DFT results

Cu6GaSi (P-6m2, no. 187)
functional: r2SCAN meta-GGA
shear modulus G: 56.6 GPa
modulus of elasticity in tension: 151 GPa
Poisson's ratio σ: 0.34
density: 8.37 g/cm³
bulk modulus under hydrostatic loading: 156 GPa
universal anisotropy index A^U: 0.13

KSbSeS (P-1)
functional: r2SCAN+rVV10
shear modulus G: 8.8 GPa
modulus of elasticity in tension: 23.0 GPa
Poisson's ratio σ: 0.31
density: 3.71 g/cm³
bulk modulus under hydrostatic loading: 18.4 GPa
universal anisotropy index A^U: 5.9

Ba8PtGa2 (C2/m, no. 12)
functional: r2SCAN+rVV10
shear modulus G: 5.8 GPa
modulus of elasticity in tension: 14.9 GPa
Poisson's ratio σ: 0.29
density: 4.47 g/cm³
bulk modulus under hydrostatic loading: 11.8 GPa
universal anisotropy index A^U: 0.69

Tl2TiGe3O9 (P63/m, no. 176)
functional: r2SCAN meta-GGA
shear modulus G: 32.9 GPa
modulus of elasticity in tension: 86.1 GPa
Poisson's ratio σ: 0.31
density: 6.20 g/cm³
bulk modulus under hydrostatic loading: 73.0 GPa
universal anisotropy index A^U: 0.73

Ti3Nb2C4 (C2/m, no. 12)
functional: r2SCAN meta-GGA
shear modulus G: 149 GPa
modulus of elasticity in tension: 365 GPa

PdPtTeO6 (P-31c, no. 163)
functional: r2SCAN meta-GGA
shear modulus G: 68.4 GPa
modulus of elasticity in tension: 178 GPa
Poisson's ratio σ: 0.30
density: 8.12 g/cm³
bulk modulus under hydrostatic loading: 133 GPa
universal anisotropy index A^U: 0.53

NdPtSi (I41md, no. 109)
functional: r2SCAN meta-GGA
shear modulus G: 42.5 GPa
modulus of elasticity in tension: 115 GPa
Poisson's ratio σ: 0.35
density: 9.53 g/cm³
bulk modulus under hydrostatic loading: 122 GPa
universal anisotropy index A^U: 0.08

CaMn2SnO6 (R3)
functional: r2SCAN+U
shear modulus G: 67 GPa
modulus of elasticity in tension: 175 GPa

BaZnSnF6 (P3, no. 143)
functional: r2SCAN meta-GGA
shear modulus G: 22.6 GPa
modulus of elasticity in tension: 58.7 GPa
Poisson's ratio σ: 0.30
density: 5.37 g/cm³
bulk modulus under hydrostatic loading: 47.4 GPa
universal anisotropy index A^U: 0.29

Ca2Ni4SiP3 (P4mm, no. 99)
functional: r2SCAN meta-GGA
shear modulus G: 76.7 GPa
modulus of elasticity in tension: 190 GPa
Poisson's ratio σ: 0.24
density: 5.06 g/cm³
bulk modulus under hydrostatic loading: 122 GPa
universal anisotropy index A^U: 0.28

Mg3GeO5 (P63mc)
functional: r2SCAN meta-GGA
shear modulus G: 50 GPa
modulus of elasticity in tension: 133 GPa

Li3RhAl4 (Im-3m, no. 229)
functional: r2SCAN meta-GGA
shear modulus G: 62 GPa
modulus of elasticity in tension: 151 GPa

Ca2FeGaO5 (Pnma, no. 62)
functional: r2SCAN+U
shear modulus G: 64.9 GPa
modulus of elasticity in tension: 169 GPa
Poisson's ratio σ: 0.30
density: 4.28 g/cm³
bulk modulus under hydrostatic loading: 140 GPa
universal anisotropy index A^U: 0.05

Cu2PtSi (Immm, no. 71)
functional: r2SCAN meta-GGA
shear modulus G: 43.2 GPa
modulus of elasticity in tension: 120 GPa
Poisson's ratio σ: 0.40
density: 11.5 g/cm³
bulk modulus under hydrostatic loading: 192 GPa
universal anisotropy index A^U: 9.0

Li3Fe5Cr10O24 (Cm, no. 8)
functional: r2SCAN+U
shear modulus G: 77 GPa
modulus of elasticity in tension: 202 GPa

Ti8C5 (R-3m, no. 166)
functional: r2SCAN meta-GGA
shear modulus G: 122 GPa
modulus of elasticity in tension: 299 GPa

LuScO2 (R-3m)
functional: r2SCAN meta-GGA
shear modulus G: 60.3 GPa
modulus of elasticity in tension: 157 GPa
Poisson's ratio σ: 0.30
density: 6.60 g/cm³
bulk modulus under hydrostatic loading: 127 GPa
universal anisotropy index A^U: 0.35

La3Rh4Si4 (Immm, no. 71)
functional: r2SCAN meta-GGA
shear modulus G: 51.7 GPa
modulus of elasticity in tension: 137 GPa
Poisson's ratio σ: 0.32
density: 7.25 g/cm³
bulk modulus under hydrostatic loading: 127 GPa
universal anisotropy index A^U: 0.15

Mg6Au5Sn (Immm, no. 71)
functional: r2SCAN meta-GGA
shear modulus G: 28.0 GPa
modulus of elasticity in tension: 75.5 GPa
Poisson's ratio σ: 0.35
density: 9.44 g/cm³
bulk modulus under hydrostatic loading: 82.8 GPa
universal anisotropy index A^U: 2.9

La2RuZnC (P4/mmm, no. 123)
functional: r2SCAN meta-GGA
shear modulus G: 42.4 GPa
modulus of elasticity in tension: 111 GPa
Poisson's ratio σ: 0.30
density: 6.83 g/cm³
bulk modulus under hydrostatic loading: 89.6 GPa
universal anisotropy index A^U: 2.9

ScCrO3 (Pnma, no. 62)
functional: r2SCAN+U
shear modulus G: 107 GPa
modulus of elasticity in tension: 275 GPa
Poisson's ratio σ: 0.29
density: 4.83 g/cm³
bulk modulus under hydrostatic loading: 212 GPa
universal anisotropy index A^U: 0.24

Ga2VO4 (Imma, no. 74)
functional: r2SCAN+U
shear modulus G: 83.4 GPa
modulus of elasticity in tension: 220 GPa
Poisson's ratio σ: 0.32
density: 5.78 g/cm³
bulk modulus under hydrostatic loading: 198 GPa
universal anisotropy index A^U: 0.17

YCo (R-3m, no. 166)
functional: r2SCAN meta-GGA
shear modulus G: 26 GPa
modulus of elasticity in tension: 68 GPa

Ti4Fe2O (Fd-3m, no. 227)
functional: r2SCAN meta-GGA
shear modulus G: 106 GPa
modulus of elasticity in tension: 261 GPa
Poisson's ratio σ: 0.23
density: 5.85 g/cm³
bulk modulus under hydrostatic loading: 159 GPa
universal anisotropy index A^U: 0.02